When Sr0.5Pb0.5Hf0.25Ti0.75O3/KTaO3 on KTaO3(001) is calculated with a dielectric-dependent hybrid + SOC, the valence band offset ΔEv (positive if lower in the second layer) is 1.076 eV, the theoretical bandgap of the first layer is 2.669 eV and the theoretical bandgap of the second layer is 3.775 eV.

When the β-AlGaO3/β-(Al0.125Ga0.875)2O3 interface (substrate: β-Ga2O3(001)) is calculated with a dielectric-dependent hybrid + SOC (remark: this method failed a lab check: barrier for holes), the valence band offset ΔEv (positive if lower in the second layer) is -0.093 eV.

When the SiGe (90.625% Ge)/Hg0.3125Zn0.6875S0.6875Se0.3125 interface (substrate: Ge(110)) is calculated with HSE06 + SOC, the valence band offset ΔEv (positive if lower in the second layer) is 1.52 eV, the theoretical bandgap of the first layer is 0.749 eV and the theoretical bandgap of the second layer is 1.77 eV.

We ran a dielectric-dependent hybrid + SOC on the CaZrO3/LaGa0.5Lu0.5O3 interface (substrate: LaInO3(001)) and found that its valence band offset ΔEv (positive if lower in the second layer) is -0.779 eV, its theoretical bandgap of the first layer is 5.945 eV and its theoretical bandgap of the second layer is 6.408 eV.

When the AlPSb (93.75% Sb)/InAs0.125P0.5625Sb0.3125 interface (substrate: GaSb(001)) is calculated with HSE06 + SOC, the valence band offset ΔEv (positive if lower in the second layer) is 0.022 eV and the theoretical bandgap of the first layer is 1.491 eV.

We ran HSE06 + SOC on Al0.9375Ga0.0625P0.375Sb0.625/InP on InP(001) and found that its valence band offset ΔEv (positive if lower in the second layer) is 0.518 eV, its theoretical bandgap of the first layer is 1.375 eV and its theoretical bandgap of the second layer is 1.384 eV.

We ran a dielectric-dependent hybrid + SOC on the SrZr0.75Ge0.25O3/BiYO3 interface (substrate: LaInO3(001)) and found that its valence band offset ΔEv (positive if lower in the second layer) is -1.25 eV, its theoretical bandgap of the first layer is 5.91 eV and its theoretical bandgap of the second layer is 3.60 eV.

When the AlGaN (31.25% Al)/InGaN (12.5% In) interface (substrate: GaN(0001)) is calculated with HSE06 + SOC (remark: this method failed a lab check: barrier for holes), the valence band offset ΔEv (positive if lower in the second layer) is -0.338 eV.

When the β-(Al0.375Ga0.625)2O3/β-AlGaO3 interface (substrate: β-Ga2O3(001)) is calculated with a dielectric-dependent hybrid + SOC (remark: this method failed a lab check: barrier for holes), the valence band offset ΔEv (positive if lower in the second layer) is 0.069 eV.

We ran HSE06 + SOC on Si0.125Ge0.875/In0.5Al0.3125Ga0.1875P on Ge(110) and found that its valence band offset ΔEv (positive if lower in the second layer) is 1.10 eV, its theoretical bandgap of the first layer is 0.767 eV and its theoretical bandgap of the second layer is 2.17 eV.

We ran a dielectric-dependent hybrid + SOC on the β-Ga2O3/β-(Al0.125Ga0.875)2O3 interface (substrate: β-Al0.75Ga1.25O3(−201)) (remark: this method failed a lab check: barrier for holes) and found that its valence band offset ΔEv (positive if lower in the second layer) is 0.034 eV.

When LaScO3/SrTiO3 on GdScO3(001) is calculated with a dielectric-dependent hybrid + SOC, the valence band offset ΔEv (positive if lower in the second layer) is -0.264 eV, the theoretical bandgap of the first layer is 6.21 eV and the theoretical bandgap of the second layer is 3.40 eV.

When β-AlGaO3/β-Al0.25Ga1.75O3 on β-AlGaO3(−201) is calculated with a dielectric-dependent hybrid + SOC (remark: this method failed a lab check: barrier for holes), the valence band offset ΔEv (positive if lower in the second layer) is -0.201 eV.

When the β-Ga2O3/β-AlIn0.5Ga0.5O3 interface (substrate: β-Ga2O3(001)) is calculated with a dielectric-dependent hybrid + SOC (remark: this method failed a lab check: barrier for holes), the valence band offset ΔEv (positive if lower in the second layer) is -0.065 eV.

When the β-Al0.25In0.25Ga1.5O3/β-Al1.25In0.5Ga0.25O3 interface (substrate: β-Ga2O3(−201)) is calculated with a dielectric-dependent hybrid + SOC (remark: this method failed a lab check: barrier for holes), the valence band offset ΔEv (positive if lower in the second layer) is 0.012 eV.

When β-Al1.25In0.25Ga0.5O3/β-Al0.75In0.25GaO3 on β-AlIn0.25Ga0.75O3(010) is calculated with a dielectric-dependent hybrid + SOC (remark: this method failed a lab check: barrier for holes), the valence band offset ΔEv (positive if lower in the second layer) is -0.154 eV.